{"compound": "RbCu(SeO4)2", "space_group": "#12", "method": "r²SCAN", "net moment [μB per atom]": 0.00}
{"compound": "FeRu5Al6", "space_group": "#71", "method": "r²SCAN", "net moment [μB per atom]": 0.00}